When SnGeSi4N8 in Pm is calculated with GGA-PBE, the unit cell volume is 166.4 Å³ and the number of formula units Z is 1.